Simulation summary

[r2SCAN+rVV10] tetragonal BaLa2PtTe5 [#127]: volume = 33.2 Å³/atom
[r2SCAN50] cubic cadmium sulfide [#216], -0.5% uniaxial strain along [001]: calculated band gap = 4.58 eV [experimental value: unstrained CdS (sphalerite, F-43m): band gap = 2.42 eV (298 K)]
[a thermal average over PBEsol's bands (fitted to HSE06's, with spin-orbit coupling)] monoclinic AgGaSi2As2P2 [#5], carriers: holes: holes' conductivity mass on HSE06's bands = 0.496 mₑ
[r2SCAN+rVV10 with HSE06 band edges] alpha-GeTe [R3m], Cr on Ge's site: unpaired electrons (charge +1) = 3, unpaired electrons (charge 0) = 4, unpaired electrons (charge -1) = 5
[r2SCAN with HSE06 band edges] film of Yb3Ge5 on Ge(110): electron barrier = 0.55 eV, hole barrier = 0.10 eV
[DFT (r2SCAN)] orthorhombic Sc3C2F [#71]: formation energy = -1.55 eV/atom
[r2SCAN+rVV10] tetragonal Hg2NbBr5 [#107]: mean Bader basin volume (Hg) = 34.5 Å³, mean Bader basin volume (Nb) = 13.6 Å³, mean Bader basin volume (Br) = 34.9 Å³
[DFT (r2SCAN)] rhombohedral PbLu6Bi9Te24 [#160]: shear modulus = 12 GPa, Young's modulus = 29 GPa
[hybrid DFT (HSE06)] germanium, C on a lattice site next to interstitial F: binding energy (positive if they attract) (Fermi level at the valence band's top) = 0.40 eV, binding energy (positive if they attract) (Fermi level at mid-gap) = 0.14 eV, binding energy (positive if they attract) (Fermi level at the conduction band's bottom) = 0.14 eV, binding energy (positive if they attract) (between neutral defects) = 0.14 eV
[DFT (r2SCAN)] tetragonal SrNi2Ge2 [#129]: states at the Fermi level per eV per atom of its element (Sr 4d) = 0.40, states at the Fermi level per eV per atom of its element (Ni 3d) = 0.58, states at the Fermi level per eV per atom of its element (Ge 4s) = 0.034, states at the Fermi level per eV per atom of its element (Ge 4p) = 0.42
[DFT (r2SCAN)] cubic Co2NbSi [#225]: largest atomic moment = 1.41 μB, magnetisation = 0.68 T, size of the spin polarisation at Fermi level = 80 %, lead of parallel spins over the best other order = 79 meV per magnetic atom
[PET-OMAD-S (machine-learned potential)] tetragonal AgZnGaAl2 [#107]: lowest optical phonon at the zone centre (negative if imaginary) = 54.44 cm⁻¹
[DFT (r2SCAN)] monoclinic VNi3Pt6 [#11]: states at the Fermi level per eV per atom of its element (V 3d) = 1.24, states at the Fermi level per eV per atom of its element (Ni 3d) = 1.09, states at the Fermi level per eV per atom of its element (Pt 5d) = 0.51
[DFT (r2SCAN)] orthorhombic InAlB2Sb4 [#25]: density = 5.464 g/cm³, mean distance to the nearest neighbour = 2.454 Å, lattice constant a = 4.044 Å, lattice constant b = 8.105 Å, lattice constant c = 6.031 Å, mean distance from the Sb site to its first shell of neighbours = 2.431 Å
[r2SCAN+rVV10] Sr2HfS4 [P21/m]: formation energy = -2.08 eV/atom
[hybrid DFT (HSE06)] orthorhombic SrCa7Mn6Fe2O24 [#38]: calculated gap of one spin = 1.94 eV